Calculated properties

## Ti2Co2Pt [Cmcm]
r²SCAN results
E_hull: 54 meV per atom
cohesive energy of the solid: 5.41 eV atom⁻¹
Fermi-level density of states: 0.42 per eV per atom
γ_band: 5.00 mJ/(mol K²)
density ρ: 10.01 g/cc
formation energy E_f calculated with spin–orbit coupling (SOC): -0.507 eV atom⁻¹

## NbCoPt6 [C2/m]
r²SCAN results
E_hull: 28 meV per atom
cohesive energy of the solid: 6.07 eV atom⁻¹
Fermi-level density of states: 0.63 per eV per atom
γ_band: 11.84 mJ/(mol K²)
density ρ: 18.15 g/cc
formation energy E_f calculated with spin–orbit coupling (SOC): -0.391 eV atom⁻¹

## Ba2Pd3ZnSb4 [P-4m2]
r2SCAN+rVV10 results
E_hull: 32 meV per atom
cohesive energy of the solid: 3.89 eV atom⁻¹
Fermi-level density of states: 0.35 per eV per atom
γ_band: 8.2 mJ/(mol K²)
density ρ: 7.80 g/cc
formation energy E_f calculated with spin–orbit coupling (SOC): -0.817 eV atom⁻¹

## NaTl2U3Se8 [R3m]
r2SCAN+rVV10 results
E_hull: 81 meV per atom
cohesive energy of the solid: 4.43 eV atom⁻¹
Fermi-level density of states: 0.13 per eV per atom
γ_band: 4.3 mJ/(mol K²)
density ρ: 6.34 g/cc
formation energy E_f calculated with spin–orbit coupling (SOC): -1.177 eV atom⁻¹

## TaCrNi6 [Pmm2]
r²SCAN results
E_hull: 23 meV per atom
cohesive energy of the solid: 5.07 eV atom⁻¹
Fermi-level density of states: 0.70 per eV per atom
γ_band: 13.28 mJ/(mol K²)
density ρ: 10.56 g/cc
formation energy E_f calculated with spin–orbit coupling (SOC): -0.150 eV atom⁻¹

## Nb2V3W6 [C2/m]
r²SCAN results
E_hull: 40 meV per atom
cohesive energy of the solid: 6.84 eV atom⁻¹
Fermi-level density of states: 0.59 per eV per atom
γ_band: 15.3 mJ/(mol K²)
density ρ: 13.99 g/cc
formation energy E_f calculated with spin–orbit coupling (SOC): -0.034 eV atom⁻¹

## Mg3Pd2Al9 [Immm]
r²SCAN results
E_hull: 88 meV per atom
cohesive energy of the solid: 3.51 eV atom⁻¹
Fermi-level density of states: 0.28 per eV per atom
γ_band: 9.1 mJ/(mol K²)
density ρ: 3.61 g/cc

## FeNi2PtN [P4/mmm]
r²SCAN results
E_hull: 30 meV per atom
cohesive energy of the solid: 5.05 eV atom⁻¹
Fermi-level density of states: 0.51 per eV per atom
γ_band: 5.95 mJ/(mol K²)
density ρ: 11.52 g/cc
formation energy E_f calculated with spin–orbit coupling (SOC): -0.157 eV atom⁻¹

## RhAl5 [I4/mcm]
r²SCAN results
E_hull: 13 meV per atom
cohesive energy of the solid: 4.36 eV atom⁻¹
Fermi-level density of states: 0.29 per eV per atom
γ_band: 4.02 mJ/(mol K²)
density ρ: 4.00 g/cc

## Ni8ZnSi2 [C2/m]
r²SCAN results
E_hull: 64 meV per atom
cohesive energy of the solid: 4.67 eV atom⁻¹
Fermi-level density of states: 0.60 per eV per atom
γ_band: 15.6 mJ/(mol K²)
density ρ: 8.30 g/cc

## Hf6N5 [C2/m]
r²SCAN results
E_hull: 39 meV per atom
cohesive energy of the solid: 7.39 eV atom⁻¹
Fermi-level density of states: 0.33 per eV per atom
γ_band: 8.7 mJ/(mol K²)
density ρ: 13.66 g/cc
formation energy E_f calculated with spin–orbit coupling (SOC): -1.735 eV atom⁻¹

## Hf2ZrB6 [P6/mmm]
r²SCAN results
E_hull: 1 meV per atom
cohesive energy of the solid: 7.24 eV atom⁻¹
Fermi-level density of states: 0.08 per eV per atom
γ_band: 1.80 mJ/(mol K²)
density ρ: 9.45 g/cc
formation energy E_f calculated with spin–orbit coupling (SOC): -1.066 eV atom⁻¹

## Zr3Fe7B2 [R-3m]
r²SCAN results
E_hull: 110 meV per atom
cohesive energy of the solid: 5.44 eV atom⁻¹
Fermi-level density of states: 0.72 per eV per atom
γ_band: 20.5 mJ/(mol K²)
density ρ: 7.35 g/cc

## Rb3CaPu2S6 [C2/m]
r2SCAN+rVV10 results
E_hull: 0.0 meV per atom
cohesive energy of the solid: 4.48 eV atom⁻¹
Fermi-level density of states: 0.52 per eV per atom
γ_band: 14.6 mJ/(mol K²)
density ρ: 4.86 g/cc
formation energy E_f calculated with spin–orbit coupling (SOC): -1.941 eV atom⁻¹

## AgMnP2Se6 [C2]
r2SCAN+rVV10 results
E_hull: 0.0 meV per atom
cohesive energy of the solid: 3.31 eV atom⁻¹
Fermi-level density of states: 0.39 per eV per atom
γ_band: 9.1 mJ/(mol K²)
density ρ: 4.93 g/cc

## Ba2SrYSe4 [P2/m]
r2SCAN+rVV10 results
E_hull: 26 meV per atom
cohesive energy of the solid: 4.97 eV atom⁻¹
Fermi-level density of states: 0.26 per eV per atom
γ_band: 4.88 mJ/(mol K²)
density ρ: 5.19 g/cc

## Fe6CoNi [R-3m]
r²SCAN results
E_hull: 12 meV per atom
cohesive energy of the solid: 4.76 eV atom⁻¹
Fermi-level density of states: 0.25 per eV per atom
γ_band: 4.72 mJ/(mol K²)
density ρ: 8.17 g/cc

## CaInSn2 [P4/mmm]
r²SCAN results
E_hull: 47 meV per atom
cohesive energy of the solid: 3.13 eV atom⁻¹
Fermi-level density of states: 0.43 per eV per atom
γ_band: 4.08 mJ/(mol K²)
density ρ: 6.19 g/cc
formation energy E_f calculated with spin–orbit coupling (SOC): -0.381 eV atom⁻¹

## VTeS2 [P2/m]
r2SCAN+rVV10 results
E_hull: 66 meV per atom
cohesive energy of the solid: 4.13 eV atom⁻¹
Fermi-level density of states: 0.38 per eV per atom
γ_band: 3.60 mJ/(mol K²)
density ρ: 4.51 g/cc
formation energy E_f calculated with spin–orbit coupling (SOC): -0.733 eV atom⁻¹

## YMg2Co9 [R-3m]
r²SCAN results
E_hull: 23 meV per atom
cohesive energy of the solid: 4.21 eV atom⁻¹
Fermi-level density of states: 0.66 per eV per atom
γ_band: 18.7 mJ/(mol K²)
density ρ: 6.84 g/cc

## Eu2PtN2 [I4/mmm]
r²SCAN results
E_hull: 0.0 meV per atom
cohesive energy of the solid: 5.00 eV atom⁻¹
Fermi-level density of states: 0.75 per eV per atom
γ_band: 8.80 mJ/(mol K²)
density ρ: 10.69 g/cc
formation energy E_f calculated with spin–orbit coupling (SOC): -1.091 eV atom⁻¹

## Sr3Pd3Bi4 [I-43d]
r2SCAN+rVV10 results
E_hull: 87 meV per atom
cohesive energy of the solid: 3.62 eV atom⁻¹
Fermi-level density of states: 0.72 per eV per atom
γ_band: 16.9 mJ/(mol K²)
density ρ: 8.61 g/cc
formation energy E_f calculated with spin–orbit coupling (SOC): -0.695 eV atom⁻¹

## Ti3Mo3Ga2 [R32]
r²SCAN results
E_hull: 66 meV per atom
cohesive energy of the solid: 4.89 eV atom⁻¹
Fermi-level density of states: 0.92 per eV per atom
γ_band: 17.36 mJ/(mol K²)
density ρ: 7.66 g/cc

## CaCu2GaF8 [C2/m]
r2SCAN+U results
E_hull: 87 meV per atom
Fermi-level density of states: 0.50 per eV per atom
γ_band: 14.0 mJ/(mol K²)
density ρ: 4.22 g/cc

## Sc3Pd4P4 [Immm]
r²SCAN results
E_hull: 93 meV per atom
cohesive energy of the solid: 4.91 eV atom⁻¹
Fermi-level density of states: 0.27 per eV per atom
γ_band: 7.0 mJ/(mol K²)
density ρ: 6.58 g/cc

## MnP-type molybdenum monoarsenide (MoAs)
r²SCAN results
E_hull: 44 meV per atom
cohesive energy of the solid: 4.52 eV atom⁻¹
Fermi-level density of states: 0.51 per eV per atom
γ_band: 2.40 mJ/(mol K²)
density ρ: 8.72 g/cc

## face-centered cubic thulium (Tm)
r²SCAN results
E_hull: 77 meV per atom
Fermi-level density of states: 1.49 per eV per atom
γ_band: 3.52 mJ/(mol K²)
density ρ: 9.33 g/cc
expt.: Tm (P63/mmc): Sommerfeld coefficient 19.7 mJ/(mol K²) (low-temperature specific heat), density 9.32 g/cm³

## Nb4W2Mo3 [P-3m1]
r²SCAN results
E_hull: 19 meV per atom
cohesive energy of the solid: 6.60 eV atom⁻¹
Fermi-level density of states: 0.50 per eV per atom
γ_band: 10.62 mJ/(mol K²)
density ρ: 11.41 g/cc
formation energy E_f calculated with spin–orbit coupling (SOC): -0.083 eV atom⁻¹

## Fe2IrPt8 [C2/m]
r²SCAN results
E_hull: 78 meV per atom
cohesive energy of the solid: 5.78 eV atom⁻¹
Fermi-level density of states: 0.91 per eV per atom
γ_band: 23.5 mJ/(mol K²)
density ρ: 19.07 g/cc
formation energy E_f calculated with spin–orbit coupling (SOC): -0.142 eV atom⁻¹

## Ag5Au4In [C2/m]
r²SCAN results
E_hull: 13 meV per atom
cohesive energy of the solid: 3.14 eV atom⁻¹
Fermi-level density of states: 0.25 per eV per atom
γ_band: 5.8 mJ/(mol K²)
density ρ: 13.48 g/cc
formation energy E_f calculated with spin–orbit coupling (SOC): -0.095 eV atom⁻¹

## NiCu3 [Cmmm]
r²SCAN results
E_hull: 24 meV per atom
cohesive energy of the solid: 4.06 eV atom⁻¹
Fermi-level density of states: 0.47 per eV per atom
γ_band: 4.40 mJ/(mol K²)
density ρ: 9.31 g/cc

## Ca6RhGa2 [P-62m]
r²SCAN results
E_hull: 42 meV per atom
cohesive energy of the solid: 2.99 eV atom⁻¹
Fermi-level density of states: 0.41 per eV per atom
γ_band: 8.64 mJ/(mol K²)
density ρ: 3.17 g/cc